Simulation summary

Co₄Hf₂Si₄Zr [Immm]
functional: r²SCAN
N(E) within ~0.4 eV of EF: 0.620 states/eV per atom

Ag₄Pb₂S₂SeTe₃ [P1], lattice fixed to that of Ag₄Sn₂S₂Te₃Se
functional: PBEsol
N(E) within ~0.4 eV of EF: 0.568 states/eV per atom

Ru2NiAl2 [I4mm], neutral Al-on-Ru antisite (next to 8 Al, 1 Ni and 5 Ru), 25-atom cell
functional: LDA
N(E) within ~0.4 eV of EF: 0.919 states/eV per atom

Ta3MoN2 [P3m1], P substituting for N (next to 6 Ta), 1 in 8
functional: GAM
N(E) within ~0.4 eV of EF: 0.569 states/eV per atom

BaGa₂Ir [P6₃/mmc]
functional: r2SCAN+SOC
N(E) within ~0.4 eV of EF: 0.620 states/eV per atom

AgO₃Ru [Pmmm], neutral Ag monovacancy, calculated in a cell of 30 atoms
functional: PBEsol
N(E) within ~0.4 eV of EF: 0.589 states/eV per atom

Sn₃Te₈Zr [R3̄m]
functional: HSE06+D3(BJ)
N(E) within ~0.4 eV of EF: 0.393 states/eV per atom
arithmetic mean of the Voigt and Reuss shear moduli: 14.50 GPa
VRH Young's modulus: 39.04 GPa
elastic tensor component C11: 69.53 GPa
elastic tensor component C12: 35.62 GPa
elastic tensor component C13: 27.24 GPa

AuPd₂Te₆ [P3̄1m]
functional: HSE12s
N(E) within ~0.4 eV of EF: 0.461 states/eV per atom

Cu₂SnTe₃ [Cm], Ag-on-Cu substitution, site fraction 1/10
functional: LDA
N(E) within ~0.4 eV of EF: 0.239 states/eV per atom

In3AsSb2 [P-3m1], +1.6% uniaxial strain along [0001], other dimensions held
functional: r²SCAN
N(E) within ~0.4 eV of EF: 0.499 states/eV per atom
energy difference ΔE with respect to the unstrained lattice: 1.789 meV atom⁻¹
applied uniaxial stress (σ > 0 for tension): 1.337 GPa

Al₅RhY [P4/mmm]
functional: PBEsol
remark: doubtful
N(E) within ~0.4 eV of EF: 0.249 states/eV per atom

TaAu6Ni [P4/mmm]
functional: AM05
N(E) within ~0.4 eV of EF: 1.104 states/eV per atom

CuNiSn₂ [P3̄m1]
functional: r²SCAN
N(E) within ~0.4 eV of EF: 0.411 states/eV per atom

GaIrMnPt [I4̄m2], Cd-on-Ga substitution, site fraction 1/8
functional: N12
N(E) within ~0.4 eV of EF: 0.354 states/eV per atom
spin polarization around the Fermi energy: -6.03 %
total magnetization of the cell: 0.198 μ_B
maximum atom-resolved spin moment: 3.445 μ_B

GaPdRhTi [I4̄m2], Pb-on-Ga substitution, site fraction 1/8
functional: rev-vdW-DF2
N(E) within ~0.4 eV of EF: 0.602 states/eV per atom

In₃P₆Sc₂Y [P3m1]
functional: LDA
N(E) within ~0.4 eV of EF: 0.252 states/eV per atom

V3Ta2NbC6 [P4mm]
functional: r²SCAN
N(E) within ~0.4 eV of EF: 0.456 states/eV per atom

C₅Si₃TaTi [P3m1]
functional: HISS
N(E) within ~0.4 eV of EF: 0.162 states/eV per atom

ZrNbIr10 [C2/m]
functional: PBEsol
N(E) within ~0.4 eV of EF: 0.759 states/eV per atom
arithmetic mean of the Voigt and Reuss shear moduli: 200.8 GPa
VRH Young's modulus: 502.2 GPa
maximum zone-centre vibrational frequency of the computational cell: 240.4 cm-1
ΔE_mix vs. Cmmm NbIr₅ and Cmmm ZrIr₅: 2.403 meV atom⁻¹
Poisson's ratio (Voigt–Reuss–Hill average): 0.250

MgTa2Pd9 [P4/mmm], neutral Ta vacancy, 24-atom cell
functional: r2SCAN+D3(BJ)
N(E) within ~0.4 eV of EF: 0.610 states/eV per atom

Al₄CoIrNi₂ [Cm]
functional: PBEsol
N(E) within ~0.4 eV of EF: 0.487 states/eV per atom
spin polarization around the Fermi energy: -2.46 %
maximum atom-resolved spin moment: 0.304 μ_B
ΔE relative to the Pmm2 configuration: 3.666 meV atom⁻¹

N₂TaY [R3̄m], S-on-N substitution, site fraction 1/14
functional: HISS
N(E) within ~0.4 eV of EF: 0.230 states/eV per atom

BGe₂Ir₃Sc₃ [P31m]
functional: r²SCAN
N(E) within ~0.4 eV of EF: 0.284 states/eV per atom

BiSbSc₃Te [P2/m], 1/1 SL
functional: r2SCAN+SOC
N(E) within ~0.4 eV of EF: 0.457 states/eV per atom